Calculated properties

rock salt BaS, K atom occupying a Ba lattice site, in the growth limit that most favours this defect by r2SCAN+rVV10 with HSE06 band edges (remark: further charges may be stable) -> defect formation energy with E_F halfway between the VBM and CBM 0.03 eV
Al0.9375Ga0.0625N/In0.125Al0.875N heterojunction, pseudomorphic on GaN(0001) by HSE06 with spin–orbit coupling -> conduction-band edge of In0.125Al0.875N above that of Al0.9375Ga0.0625N -0.610 eV, calculated energy gap of Al0.9375Ga0.0625N 4.930 eV, calculated energy gap of In0.125Al0.875N 4.338 eV
orthorhombic Mn2S4Sn (Cmmm, #65) by r2SCAN -> dω_max/dP 2.5 cm-1/GPa, mode gamma of the highest-energy phonon 0.48, γ_min for phonon modes with ω ≥ 50 cm-1 0.22, bulk modulus (K) 58 GPa
orthorhombic B3CsEuH12 (P2_12_12, #18) by r2SCAN -> density-of-states mass of conduction electrons 0.62 m_e, N_C (300 K) 1.2e+19 per cm³, gap to the next-higher conduction band in the same spin channel 0.31 eV, energy separation to the opposite-spin conduction band minimum 0.42 eV, hole density-of-states effective mass 39 m_e, 300 K effective density of valence-band states N_V 6.1e+21 per cm³
V4AuSnC2 (P-6m2) by r2SCAN -> zz component of the Sn electric-field-gradient tensor in its principal axis system -29.6 ×10²¹ V/m², η_Q(Sn) 0.02
FeNiPt2 (P4/mmm) by r2SCAN -> max. atomic moment 3.49 Bohr magnetons, μ_0M 1.11 T, absolute value of the spin polarization at E_F 52 %, energy gain of the FM state over the most stable alternative spin configuration 36 meV per magnetic atom
tetragonal AuHfTi2 (P4/mmm, #123) by HISS -> near-Fermi-level density of states (DOS, window half-width ≈ 0.2 eV) 0.426 states/eV per atom, Fermi velocity averaged over the Fermi surface 2.992 10⁵ m/s
2H-Ag by r2SCAN -> daylight transmittance of a 10 nm film 54 %, hyperbolic bandwidth 0.00 eV, mean imaginary part of the interband dielectric function from 800 to 2500 nm 0.23